La6MnZnN2 (I4/mmm), +2.4% biaxial strain in the (110) plane by vdW-DF2 -> mean density of states in a window of roughly ±0.2 eV centred on EF 1.020 states/eV per atom, electron spin polarization in an energy window around EF -7.95 %, largest local spin magnetic moment μ_spin 3.820 μ_B
B7N5P2 (I-4m2), at 10 GPa by DFT-r2SCAN -> lowest zone-centre optic mode frequency (negative when imaginary) 221.9 cm⁻¹, lattice thermal conductivity at 300 K, averaged over x, y and z 220.3 W/(m K), lattice thermal conductivity κ⊥ (normal to c) at 300 K 266.9 W/(m K), orientation-averaged phonon thermal conductivity at 300 K for isotopically pure material 250.9 W/(m K)
intermetallic LaNiCu (P-6m2) by DFT-r2SCAN -> CIE L* 81, a* (CIELAB colour) 0.00, CIE 1976 b* coordinate 1, CIELAB chroma 1
intermetallic Ba2Au3Ga6 (P-62m) by DFT-r2SCAN -> number of 4p electrons per gallium atom in filled states 2.2, normalized first moment of the occupied Ga 4p projected density of states about EF -3.01 eV
barium aluminum nitride Ba3AlN3 (P2_1/c) by DFT-r2SCAN -> elastic tensor component C11 82.5 GPa, elastic tensor component C12 48.5 GPa, elastic tensor component C13 55.0 GPa, elastic tensor component C22 85.4 GPa, elastic tensor component C23 44.4 GPa, elastic tensor component C33 124 GPa
intermetallic Y3CuSn2 (Pnma) by DFT-r2SCAN -> number of 5p electrons per tin atom in filled states 3.3, normalized first moment of the occupied Sn 5p projected density of states about EF -2.16 eV
Cl4Cs2F2Th (C2/m) by DFT-HSE06 -> computed band gap 6.49 eV
BrCClTb2 (P3m1) by DFT-HSE06 (remark: 4f levels left out) -> computed smallest direct band-gap energy Eg,dir 1.48 eV
barium strontium magnesium sulfide BaSrMgS3 (Pnma) by r2SCAN+rVV10 -> mean onsite force constant of the barium atoms 80 N/m, mean onsite force constant of the strontium atoms 69 N/m, mean onsite force constant of the magnesium atoms 126 N/m, mean onsite force constant of the sulfur atoms 93 N/m
TbPO4 (terbium phosphate) (I4_1/amd), substitutional yttrium on the terbium site, under the most favorable growth conditions for the defect by r2SCAN with HSE06 band edges (remark: further charges may be stable) -> formation energy E_f of the defect with charge 0 for a Fermi level at the top of the valence band -0.05 eV
rubidium sodium gallium chloride Rb2NaGaCl6 (P-3m1) by DFT-HSE06 -> computed smallest direct band-gap energy Eg,dir 4.73 eV, computed band gap including spin-orbit coupling 4.73 eV
LuV2O6 (P-1), (011) surface, ending in O over O, O and V by r2SCAN+U -> isotropic part of the surface stress tensor (positive for tension) 0.8 N/m
calcium zirconium ruthenium oxide Ca2ZrRuO6 (P2_1/c) by DFT-r2SCAN -> Ca-site Vzz -2.13 ×10²¹ V/m², (Vxx − Vyy)/Vzz at the Ca site 0.11, Ca quadrupolar coupling magnitude 2.10 MHz, frequency of the uppermost Ca NQR line 0.449 MHz, Zr-site Vzz -1.96 ×10²¹ V/m², (Vxx − Vyy)/Vzz at the Zr site 0.88
intermetallic Ni5AuZn6 (Cmmm) by DFT-r2SCAN -> hyperbolic spectral bandwidth Δ(ħω) 0.00 eV, mean imaginary dielectric constant ε₂ due to interband transitions at wavelengths of 800 to 2500 nm 20
InClF2 (P42/mnm) by DFT-HSE06 -> computed band gap 4.29 eV
Na2UO4 (Pbam) by DFT-r2SCAN -> G-modulus 36.9 GPa, Young's modulus 93.2 GPa, ν 0.26, volumetric mass density 5.97 g/cm³, bulk modulus (K) 56.2 GPa, universal anisotropy 2.0 [measured: Na2UO4 (phase not stated): density 5.51 g/cm³]